DFT results

| formula | symmetry | measured | functional | result |
|---|---|---|---|---|
| TlZnInCl4 | P21/m | - | r²SCAN+rVV10 | energy above the convex hull 4 meV per atom; cohesive energy Ec 2.96 eV per atom; D_calc 4.52 g/cm^3; formation energy E_f calculated with spin–orbit coupling (SOC) -1.228 eV per atom |
| La2ZnTi2O8 | P-4m2 | - | r2SCAN | energy above the convex hull 90 meV per atom; cohesive energy Ec 6.43 eV per atom; D_calc 5.45 g/cm^3 |
| La2NiInO6 | P21/c | - | r²SCAN+U | energy above the convex hull 52 meV per atom; D_calc 7.08 g/cm^3 |
| W2FeTlO8 | P-3m1 | - | r²SCAN+U | energy above the convex hull 45 meV per atom; D_calc 6.01 g/cm^3 |
| MoTaSr2O6 | P21/c | - | r²SCAN+U | energy above the convex hull 0.0 meV per atom; D_calc 6.93 g/cm^3; formation energy E_f calculated with spin–orbit coupling (SOC) -3.099 eV per atom |
| HfCu3LiS4 | P-43m | - | r2SCAN | energy above the convex hull 50 meV per atom; cohesive energy Ec 4.44 eV per atom; D_calc 4.83 g/cm^3; formation energy E_f calculated with spin–orbit coupling (SOC) -0.945 eV per atom |
| chromium arsenate | Cmmm | - | r²SCAN+U | energy above the convex hull 22 meV per atom; D_calc 5.55 g/cm^3 |
| Ra2Si5N8 | Pmn21 | - | r2SCAN | energy above the convex hull 13 meV per atom; cohesive energy Ec 5.60 eV per atom; D_calc 6.04 g/cm^3; formation energy E_f calculated with spin–orbit coupling (SOC) -1.294 eV per atom |
| SnGeSi2 | I-42d | - | r2SCAN | energy above the convex hull 99 meV per atom; cohesive energy Ec 4.02 eV per atom; D_calc 4.26 g/cm^3; formation energy E_f calculated with spin–orbit coupling (SOC) 0.099 eV per atom |
| MoCdLiF6 | P-31c | - | r²SCAN+U | energy above the convex hull 3 meV per atom; D_calc 4.74 g/cm^3 |
| As2Se3 | Pnma | As2Se3 (amorphous): density = 4.63 g/cm³; As2Se3 (phase not stated): cohesive energy = 2.93 eV per atom (heats of formation) | r²SCAN+rVV10 | energy above the convex hull 34 meV per atom; cohesive energy Ec 2.95 eV per atom; D_calc 5.15 g/cm^3 |
| C14H10ClN3O4 | P-1 | - | r²SCAN+rVV10 | energy above the convex hull 328 meV per atom; cohesive energy Ec 5.14 eV per atom; D_calc 1.68 g/cm^3 |
| C6H7ClN2O3 | P21/c | - | r²SCAN+rVV10 | energy above the convex hull 419 meV per atom; cohesive energy Ec 4.56 eV per atom; D_calc 1.69 g/cm^3 |
| MoSnScO6 | P42nm | - | r²SCAN+U | energy above the convex hull 28 meV per atom; D_calc 5.57 g/cm^3; formation energy E_f calculated with spin–orbit coupling (SOC) -2.507 eV per atom |
| RbKZn2Br6 | C2/c | - | r²SCAN+rVV10 | energy above the convex hull 50 meV per atom; cohesive energy Ec 2.78 eV per atom; D_calc 3.44 g/cm^3 |
| VP4O12 | C2/c | - | r²SCAN+U | energy above the convex hull 29 meV per atom; D_calc 2.80 g/cm^3 |